Simulation summary

Calculations on the (110) surface of β-Ti3Au [Pm-3n] (ending in half a plane of Au over Ti) with DFT (r2SCAN) yield a displacement of surface gold atoms away from the middle of the slab of -0.18 angstrom.
With r2SCAN+rVV10, we obtain for P63/mmc Ti2AlN(0001) on Ibam SiS2(100) (remark: this method failed a lab check: work of separation) a work of separation of 2.74 J m⁻².
Calculations on P4/mmm TiAl(101) on Cmcm Al2TiO5(011) with r2SCAN+rVV10 yield a shortest interatomic distance across the interface of 2.01 angstrom and an interfacial dipole energy of 0.77 eV.
With DFT (r2SCAN), we obtain for the potassium magnesium cadmium hydride K3Mg2CdH9 [P-3m1] a number of electrons in occupied 3p states per K atom of 6.0, a K 3p-band center vs. VBM (occupied states) of -13.43 eV, a number of electrons in occupied 4d states per Cd atom of 10, a Cd 4d-band center vs. VBM (occupied states) of -7.91 eV, a number of electrons in occupied 1s states per H atom of 1.6 and a H 1s-band center vs. VBM (occupied states) of -2.50 eV.
Calculations on the zinc beryllium telluride ZnBeTe2 [Pmn2_1] with r2SCAN+rVV10 yield a number of electrons in occupied 3d states per Zn atom of 10, a Zn 3d-band center vs. VBM (occupied states) of -7.03 eV, a number of electrons in occupied 5s states per Te atom of 1.6, a Te 5s-band center vs. VBM (occupied states) of -11.33 eV, a number of electrons in occupied 5p states per Te atom of 4.6 and a Te 5p-band center vs. VBM (occupied states) of -2.75 eV.
With DFT (r2SCAN), we obtain for Pt5In2S6 [P21/c] a mean atomic volume of 20.7 Å³/atom.
With DFT (r2SCAN), we obtain for BaI2·2H2O [C2/c] a compression modulus of 24 GPa.
With B1WC, we obtain for Sr2As2O2Se3 [C2/m] (with the lattice vectors of Sr2Sb2O2Se3) a theoretical smallest direct gap of 1.754 eV.
Calculations on Sr2Ge(001) covered by BaO(100) with r2SCAN+rVV10 yield a work of separation of 0.621 J m⁻², a shortest interatomic distance across the interface of 2.50 angstrom and an interfacial dipole energy of -1.48 eV.
Calculations on ZnSb2 [P43212] with r2SCAN+rVV10 yield a me* of 0.48 m_0.
Calculations on the zirconium niobium germanide ZrNbGe [I4/mmm] with DFT (r2SCAN) yield a PDOS(EF) of zirconium 4d orbitals per eV per atom of Zr of 0.51, a PDOS(EF) of niobium 4d orbitals per eV per atom of Nb of 0.59, a PDOS(EF) of germanium 4s orbitals per eV per atom of Ge of 0.005 and a PDOS(EF) of germanium 4p orbitals per eV per atom of Ge of 0.12.
With DFT (r2SCAN), we obtain for intermetallic Pd2Ag5Au5 [C2/m] an average interband contribution to Im(ε) in the 800–2500 nm range of 27.